Computed values

CdAsS₂Br [C2/m, monoclinic] was studied in vdW-DF, where its volume equals 25.9 Å³/atom.
amorphous Ni₅₀W₂₄Ir₁₄B₁₂ was studied in DFT-r2SCAN (remark: a learned potential made the glass), where its density equals 14.1 g/cm³.
LiSr₆Ru₂O₁₂ [C2/m, monoclinic] was studied in DFT-r2SCAN, where its field gradient Vzz (Li) equals 0.05 ×10²¹ V/m², its field gradient's asymmetry (Li) equals 0.88, its quadrupole coupling size (Li) equals 0.046 MHz, its highest NQR line (Li) equals 0.026 MHz, its field gradient Vzz (Ru) equals -0.95 ×10²¹ V/m² and its field gradient's asymmetry (Ru) equals 0.09.
Within DFT-r2SCAN, SrTe₂O₆ [P312, trigonal] is found to have a quadrupole coupling size (O) of 6.46 MHz and a highest NQR line (O) of 1.82 MHz.
Within DFT-r2SCAN, Mn₃SnN antiperovskite is found to have a volume of 13.7 Å³/atom.
Na₄MnSn₃S₈ [R-3m, rhombohedral] was studied in DFT-r2SCAN, where its states at the Fermi level equals 0.28 per eV per atom.
Within DFT-r2SCAN, ZnGaSbTe [Pmc21] is found to have a volume of 28.9 Å³/atom.
SnGe₇C₂ [I-4m2, tetragonal] was studied in DFT-HSE06, where its formation energy equals 0.59 eV/atom.